r²SCAN run on Th2B2C3 [Pnnm] finished: average QTAIM atomic volume of Th = 19.5 Å^3, average QTAIM atomic volume of B = 5.7 Å^3, average QTAIM atomic volume of C = 15.2 Å^3
r²SCAN run on ScRu2Ga2 [P4/mbm] finished: (ρλ)_max (worst transport axis) = 22.4 ×10⁻¹⁶ Ω m²